With r²SCAN, we obtain for SrMnNiP2 (I-4m2) a Curie temperature T_C of 392 K, a molecular-field ordering temperature of 579 K, a Weiss constant θ of 579 K and a bandwidth of spin-wave excitations of 196 meV.
Calculations on Rb3Li2HgF8 (P-3m1) with r²SCAN yield a Curie temperature T_C of 62 K, a molecular-field ordering temperature of 89 K, a Weiss constant θ of 59 K and a bandwidth of spin-wave excitations of 401 meV.